Within r2SCAN+rVV10, BrGdI [R3m] is found to have a net magnetic moment of 8.00 μB per formula unit.
PdSb2Zr6 [P-62m] was studied in r²SCAN, where its net magnetic moment equals 0.00 μB per formula unit.
Within r2SCAN+U, CuIn2KO4 [P-3m1] is found to have a net magnetic moment of 0.00 μB per formula unit.
Within r2SCAN+rVV10, Ga4Sn [R-3m] is found to have a net magnetic moment of 0.00 μB per formula unit.
Cl2CrH12IN4 [C2/m] was studied in LAK (remark: other calculations of this phase find no net moment), where its net magnetic moment equals 3.0 μB per formula unit.
Within rVV10, C8H24N6NiO4 [P-1] is found to have a net magnetic moment of 2.00 μB per formula unit.
cobalt orthotellurate (Co3TeO6) [C2/c] was studied in r2SCAN+U, where its net magnetic moment equals 0.00 μB per formula unit.
FeO6Sb3 [Pc] was studied in r2SCAN+U+rVV10, where its net magnetic moment equals 0.00 μB per formula unit.
N2TeTh2 [I4/mmm] was studied in r2SCAN+rVV10, where its net magnetic moment equals 0.00 μB per formula unit.
copper dioxide (CuO2) [Fd-3m] was studied in LDA, where its net magnetic moment equals 0.00 μB per formula unit.
Within rVV10, C15 HfZn2 is found to have a net magnetic moment of 0.59 μB per formula unit.
Within r2SCAN+rVV10, cesium hexachloroprotactinate(IV) (Cs2PaCl6) [P-3m1] is found to have a net magnetic moment of 1.00 μB per formula unit.
Mn2Ni4PdPt [Pmm2] was studied in WC (remark: another spin order may be lower), where its net magnetic moment equals 9.72 μB per formula unit.
Within OFR2, Co8Pd [I4/mmm] is found to have a net magnetic moment of 14.25 μB per formula unit.
Within r²SCAN, ScGa5(BO3)6 [P-3] is found to have a net magnetic moment of 0.00 μB per formula unit.
Within r²SCAN, F8Sc2Sr [I-42m] is found to have a net magnetic moment of 0.00 μB per formula unit.
Within r²SCAN, V3AsN [Cmcm] is found to have a net magnetic moment of 0.00 μB per formula unit.
Within r2SCAN+rVV10, S2TeTm2 [Immm] (remark: 4f moments left out) is found to have a net magnetic moment of 0.00 μB per formula unit.
Within r2SCAN+U, Ra2CrNbO6 [P63/mmc] is found to have a net magnetic moment of 0.00 μB per formula unit.
Within PBE+U, F9Fe2K3Mg [Cmmm] is found to have a net magnetic moment of 0.00 μB per formula unit.
Within r2SCAN+U, Mn2O6Pt [P42/mnm] is found to have a net magnetic moment of 0.00 μB per formula unit.
Ag2CoO4Sn [Pc] was studied in PBE+U, where its net magnetic moment equals 0.00 μB per formula unit.
Within r²SCAN, EuCrO3 [Pnma] (remark: not the ground state) is found to have a net magnetic moment of 9.0 μB per formula unit.
Br6CsMn2Rb [P-6m2] was studied in GGA-PBEsol (remark: not the ground state), where its net magnetic moment equals 10.0 μB per formula unit.
AgPrSb2 [P4/nmm] was studied in r²SCAN (remark: 4f moments left out), where its net magnetic moment equals 0.00 μB per formula unit.
Within v2-sregTM, Ba2FeGe3Ir4 [P-4m2] (remark: another spin order may be lower) is found to have a net magnetic moment of 3.78 μB per formula unit.
Rb3S3Si [C2/m] was studied in HSE, where its net magnetic moment equals 0.00 μB per formula unit.
Within r²SCAN, manganous bromide (MnBr2) [P-3m1] is found to have a net magnetic moment of 0.00 μB per formula unit.
V2Ga5 [P4/mbm] was studied in r²SCAN, where its net magnetic moment equals 0.00 μB per formula unit.
Within r2SCAN+U, V4O5(PO4)2 [P1] is found to have a net magnetic moment of 4.00 μB per formula unit.
Within r²SCAN, CsK2NiF5 [P4/mbm] (remark: another spin order may be lower) is found to have a net magnetic moment of 2.00 μB per formula unit.
cubic perovskite monostrontium ruthenate was studied in r²SCAN (remark: doubtful), where its net magnetic moment equals 2.08 μB per formula unit.